yavapaiite-type SrGeP2O8 (C2/m, no. 12)
functional: DFT (r2SCAN)
number of 2p electrons per oxygen atom in filled states: 5.1
oxygen 2p band centre (filled states only, valence band top at zero): -2.87 eV

BaMnSe2O8 (R-3, no. 148)
functional: r2SCAN+U
number of 5p electrons per barium atom in filled states: 6.0
barium 5p band centre (filled states only, valence band top at zero): -11.56 eV
number of 3d electrons per manganese atom in filled states: 5.1
manganese 3d band centre (filled states only, valence band top at zero): -1.90 eV
number of 4p electrons per selenium atom in filled states: 1.4
selenium 4p band centre (filled states only, valence band top at zero): -6.57 eV

PtCoFe2N (P4/mmm, no. 123)
functional: DFT (r2SCAN)
number of 2p electrons per nitrogen atom in filled states: 4.4
EF-referenced center of mass of the occupied N 2p partial DOS: -6.71 eV

Mn2Se3 (R-3m, no. 166)
functional: r2SCAN+rVV10
number of 3d electrons per manganese atom in filled states: 5.3
EF-referenced center of mass of the occupied Mn 3d partial DOS: -3.65 eV
number of 4p electrons per selenium atom in filled states: 4.7
EF-referenced center of mass of the occupied Se 4p partial DOS: -3.29 eV

GaIn3La3 (C2/m, no. 12)
functional: DFT (r2SCAN)
number of 5d electrons per lanthanum atom in filled states: 2.1
EF-referenced center of mass of the occupied La 5d partial DOS: -1.45 eV
number of 4f electrons per lanthanum atom in filled states: 0.1
EF-referenced center of mass of the occupied La 4f partial DOS: -1.02 eV
number of 5s electrons per indium atom in filled states: 1.1
EF-referenced center of mass of the occupied In 5s partial DOS: -5.32 eV

Zn5Ag4Sc (P4/mmm, no. 123)
functional: DFT (r2SCAN)
number of 3d electrons per scandium atom in filled states: 2.3
EF-referenced center of mass of the occupied Sc 3d partial DOS: -1.51 eV
number of 4d electrons per silver atom in filled states: 9.9
EF-referenced center of mass of the occupied Ag 4d partial DOS: -5.36 eV
number of 3d electrons per zinc atom in filled states: 10
EF-referenced center of mass of the occupied Zn 3d partial DOS: -7.68 eV

BiAlAu6Ba2 (R-3m, no. 166)
functional: DFT (r2SCAN)
number of 6s electrons per bismuth atom in filled states: 1.9
EF-referenced center of mass of the occupied Bi 6s partial DOS: -10.89 eV
number of 6p electrons per bismuth atom in filled states: 3.8
EF-referenced center of mass of the occupied Bi 6p partial DOS: -2.82 eV

C9H11Cl3N2O3 (P-1)
functional: r2SCAN+rVV10
number of 2p electrons per carbon atom in filled states: 2.5
carbon 2p band centre (filled states only, valence band top at zero): -5.32 eV
number of 1s electrons per hydrogen atom in filled states: 0.6
hydrogen 1s band centre (filled states only, valence band top at zero): -5.19 eV
number of 2p electrons per oxygen atom in filled states: 4.5
oxygen 2p band centre (filled states only, valence band top at zero): -4.74 eV

Ni2BaRb3F9 (P-3m1, no. 164)
functional: r2SCAN+U
number of 2p electrons per fluorine atom in filled states: 5.8
fluorine 2p band centre (filled states only, valence band top at zero): -2.12 eV

Nb5N6 (P63/mcm, no. 193)
functional: DFT (r2SCAN)
number of 4d electrons per niobium atom in filled states: 3.3
EF-referenced center of mass of the occupied Nb 4d partial DOS: -4.62 eV
number of 2p electrons per nitrogen atom in filled states: 4.0
EF-referenced center of mass of the occupied N 2p partial DOS: -5.44 eV

YbRaSi4N7 (P63mc, no. 186)
functional: DFT (r2SCAN)
number of 2p electrons per nitrogen atom in filled states: 4.5
nitrogen 2p band centre (filled states only, valence band top at zero): -3.19 eV

Na2HfTeO6 (R-3)
functional: DFT (r2SCAN)
number of 5d electrons per hafnium atom in filled states: 1.8
hafnium 5d band centre (filled states only, valence band top at zero): -3.23 eV
number of 5s electrons per tellurium atom in filled states: 0.6
tellurium 5s band centre (filled states only, valence band top at zero): -9.22 eV
number of 5p electrons per tellurium atom in filled states: 1.2
tellurium 5p band centre (filled states only, valence band top at zero): -5.40 eV